Simulation summary

| formula | symmetry | system | theory | remark | result | experimental value |
|---|---|---|---|---|---|---|
| scandium tin telluride (ScSnTe) | P4/nmm | -0.5% biaxial strain in the (001) plane | DFT-LDA | - | lowest Γ-point phonon frequency excluding acoustic modes (imaginary reported as negative) 35.43 1/cm | - |
| TaPd<sub>2</sub>–Si(001) interface | - | - | r2SCAN with HSE06 band edges | this method failed its lab check | Schottky barrier Φ<sub>n</sub> 0.63 eV; Schottky barrier Φ<sub>p</sub> 0.49 eV | - |
| CoAl(110) on a tungsten carbide-structured TaN(10−10) substrate | - | - | r2SCAN+rVV10 | - | work of interfacial separation per unit area 2.48 J/m^2; work of adhesion (capped at twice the metal surface energy) 2.48 J/m^2; contact angle (CA) 94 °; equilibrium interface separation d<sub>eq</sub> 1.79 angstrom | - |
| Ge1 La1 Ni1 Si2 | I4mm | - | r2SCAN meta-GGA | - | interband imaginary permittivity ε″ at 3 eV 19; interband imaginary permittivity ε″ at 5 eV 9.9 | - |
| mercury arsenide (HgAs<sub>2</sub>) | C2/m | - | r2SCAN+rVV10 | - | ionisation energy of the monolayer 4.91 eV; single-layer electron affinity 4.06 eV; layer height h from lowest to highest nucleus 1.62 angstrom; interlayer spacing in the crystal 4.05 angstrom; minimum interlayer atom–atom distance 3.37 angstrom | - |
| baddeleyite-type HfO<sub>2</sub> | - | indium–vacancy defect pair (In<sub>Hf</sub>–v<sub>O</sub>) | HSE06 hybrid DFT | - | (1+/2+) defect level above the top of the valence band 0.22 eV; (1+/2+) defect level below the bottom of the conduction band 5.47 eV; (1-/1+) defect level above the top of the valence band 3.52 eV; (1-/1+) defect level below the bottom of the conduction band 2.17 eV; (2-/1-) defect level above the top of the valence band 5.46 eV; (2-/1-) defect level below the bottom of the conduction band 0.22 eV | - |
| CsLiB2Cl8 | R-3 | - | HSE06 hybrid DFT | - | computed energy band gap 7.71 eV | - |
| CuAl<sub>0.9</sub>Sc<sub>0.1</sub>O<sub>2</sub> | R-3m | random-alloy phase | r2SCAN meta-GGA | - | E<sub>f</sub> -2.30 eV atom⁻¹ | - |
| calcium bismuth arsenide (Ca<sub>4</sub>BiAs<sub>2</sub>) | I-42d | - | r2SCAN+rVV10 | - | electric field gradient (EFG) V<sub>zz</sub> at calcium nuclei -1.08 ×10²¹ V/m²; η<sub>Q</sub>(Ca) 0.86; modulus of the calcium nuclear quadrupole coupling e²Qq/h 1.06 MHz; highest nuclear quadrupole resonance frequency of calcium 0.209 MHz; electric field gradient (EFG) V<sub>zz</sub> at bismuth nuclei 14.6 ×10²¹ V/m²; η<sub>Q</sub>(Bi) 0.00 | - |
| infinite-layer LaNiO<sub>2</sub> | - | +1.6% uniaxial strain along [001] | MACE-MPA-0 (machine-learned potential) | - | total energy per atom referenced to zero strain 1.347 meV per atom; σ<sub>uniaxial</sub> (tensile > 0) 1.809 GPa | - |
| O9 P2 Te2 | Cc | - | r2SCAN meta-GGA | - | hull distance 0.0 meV per atom; E<sub>coh</sub> per atom 4.59 eV atom⁻¹; crystallographic density D<sub>x</sub> 4.46 g cm⁻³; formation energy per atom including spin-orbit coupling -1.742 eV atom⁻¹ | formation enthalpy = -2264.4 kJ/mol (298 K) |
| As1 F6 Li2 Na1 | R3 | - | r2SCAN meta-GGA | - | ΔE(VB1–VB2) 1.60 eV | - |
| B1 N1 | F-43m | beryllium–silicon defect pair (Be<sub>B</sub>–Si<sub>B</sub>) | HSE06 hybrid DFT | - | total magnetic moment in charge state 0 0 μB | - |
| InSbBr4 | C2/c | - | r2SCAN+rVV10 | - | avg. Bader vol. (In) 30.3 Å³; avg. Bader vol. (Sb) 22.4 Å³; avg. Bader vol. (Br) 36.4 Å³ | - |
| IrSiSe | P21/c | - | r2SCAN meta-GGA | - | stiffness coefficient c<sub>44</sub> 88.2 GPa; stiffness coefficient c<sub>55</sub> 85.8 GPa; stiffness coefficient c<sub>66</sub> 105 GPa; stiffness coefficient c<sub>15</sub> 6.0 GPa; stiffness coefficient c<sub>25</sub> -19.2 GPa; stiffness coefficient c<sub>35</sub> -22.7 GPa | - |
| Br4 Cl2 Np1 Rb2 | C2/m | - | r2SCAN+U | - | magnitude of m<sub>s</sub>(Np) with SOC 2.74 μB | - |
| Ag<sub>2</sub>Au intermetallic | Immm | - | r2SCAN meta-GGA | - | current spin polarization (I<sub>maj</sub> − I<sub>min</sub>)/(I<sub>maj</sub> + I<sub>min</sub>) 0.00 %; min. plasma freq. over all directions 7.98 eV; max. eigenvalue of the ω<sub>p</sub> tensor 8.40 eV; product of bulk resistivity and electron mean free path 10.1 10⁻¹⁶ Ω m²; minimum ρλ over the transport axes 9.7 10⁻¹⁶ Ω m²; worst-axis ρλ product 10.6 10⁻¹⁶ Ω m² | - |
| calcium tin telluride (Ca<sub>3</sub>SnTe<sub>4</sub>) | I-42m | - | DFT (PBEsol) | - | E<sub>f</sub> -0.99 eV atom⁻¹ | - |
| Ta<sub>2</sub>Mo<sub>5</sub> intermetallic | R-3m | -1% biaxial strain in the (10-10) plane | r2SCAN meta-GGA | - | ε<sub>⊥</sub> (normal to the (10-10) plane) 0.998 % | - |
| C2H7AgN6O | P2_1/c | - | r2SCAN+rVV10 | - | O–H nearest-neighbor distance 0.97 angstrom; N–H nearest-neighbor distance 1.02 angstrom; C–H nearest-neighbor distance 1.09 angstrom; shortest N–N bond length 1.29 angstrom; C–N nearest-neighbor distance 1.34 angstrom; Ag–N nearest-neighbor distance 2.11 angstrom | - |
| hafnium bismuth arsenide (Hf<sub>2</sub>BiAs) | R3m | - | r2SCAN meta-GGA | - | L* 77; CIELAB a* (+ red, − green) -3; color parameter b* 3; chroma (C*<sub>ab</sub>) 4 | - |
| strontium aluminum sulfide (SrAl<sub>2</sub>S<sub>4</sub>) | Fddd | at 600 K | r2SCAN meta-GGA | - | median speed of heat-carrying phonons along the lowest-κ direction 2.1 km/s; median τ of heat-carrying phonons along the direction of lowest κ 9.3 ps | - |
| B2 ZrCo | Pm-3m | - | PBE+D3 | - | spin moment of zirconium 0.06 μB; spin moment of cobalt 0.95 μB | - |
| C<sub>6</sub>H<sub>6</sub>ClN | P2<sub>1</sub>/c | - | r2SCAN+rVV10 | - | E<sub>f</sub> -0.07 eV atom⁻¹ | - |